Cu2MnSiS4 [I-42m] was studied in r²SCAN, where its distance to the convex hull equals 0.0 meV atom⁻¹, its E<sub>coh</sub> per atom equals 4.15 eV per atom and its crystal density equals 3.83 g cm⁻³. Experiment gives Cu2MnSiS4 (orthorhombic, Pmn21) a density of 3.8 g/cm³.
triclinic Cr<sub>2</sub>Ti<sub>3</sub>V(PO<sub>4</sub>)<sub>6</sub> [No. 1] was studied in r2SCAN+U, where its distance to the convex hull equals 35 meV atom⁻¹ and its crystal density equals 3.24 g cm⁻³.
PbBiPuO6 [P-31c] was studied in r2SCAN+U, where its distance to the convex hull equals 178 meV atom⁻¹ and its crystal density equals 8.49 g cm⁻³.
triclinic C<sub>14</sub>H<sub>14</sub>O<sub>3</sub> [No. 2] was studied in r2SCAN+rVV10, where its distance to the convex hull equals 143 meV atom⁻¹, its E<sub>coh</sub> per atom equals 5.06 eV per atom and its crystal density equals 1.49 g cm⁻³.
rhombohedral CeAgTeSe [No. 166] was studied in r2SCAN+rVV10, where its distance to the convex hull equals 46 meV atom⁻¹, its E<sub>coh</sub> per atom equals 4.46 eV per atom, its crystal density equals 6.59 g cm⁻³ and its ΔE<sub>f</sub> with SOC equals -1.263 eV per atom.
monoclinic K<sub>2</sub>MgFeCl<sub>6</sub> [No. 12] was studied in r2SCAN+U, where its distance to the convex hull equals 24 meV atom⁻¹ and its crystal density equals 2.56 g cm⁻³.
Within r²SCAN, trigonal SrAgRhF<sub>6</sub> [No. 149] is found to have a distance to the convex hull of 49 meV atom⁻¹, an E<sub>coh</sub> per atom of 4.16 eV per atom and a crystal density of 4.78 g cm⁻³.
hexagonal SrCdOSe [No. 186] was studied in r²SCAN, where its distance to the convex hull equals 3 meV atom⁻¹, its E<sub>coh</sub> per atom equals 3.93 eV per atom and its crystal density equals 5.30 g cm⁻³.
monoclinic RbInSiTe<sub>4</sub> [No. 11] was studied in r2SCAN+rVV10, where its distance to the convex hull equals 73 meV atom⁻¹, its E<sub>coh</sub> per atom equals 3.09 eV per atom, its crystal density equals 4.75 g cm⁻³ and its ΔE<sub>f</sub> with SOC equals -0.475 eV per atom.
orthorhombic K<sub>3</sub>NaTe<sub>2</sub> [No. 72] was studied in r2SCAN+rVV10, where its distance to the convex hull equals 38 meV atom⁻¹, its E<sub>coh</sub> per atom equals 2.65 eV per atom, its crystal density equals 2.90 g cm⁻³ and its ΔE<sub>f</sub> with SOC equals -1.163 eV per atom.
Within r2SCAN+rVV10, orthorhombic YInTe<sub>3</sub> [No. 40] is found to have a distance to the convex hull of 41 meV atom⁻¹, an E<sub>coh</sub> per atom of 3.91 eV per atom, a crystal density of 5.16 g cm⁻³ and a ΔE<sub>f</sub> with SOC of -1.005 eV per atom.
Within r²SCAN, monoclinic Li<sub>2</sub>PbThS<sub>4</sub> [No. 10] is found to have a distance to the convex hull of 60 meV atom⁻¹, an E<sub>coh</sub> per atom of 4.51 eV per atom, a crystal density of 5.29 g cm⁻³ and a ΔE<sub>f</sub> with SOC of -1.508 eV per atom.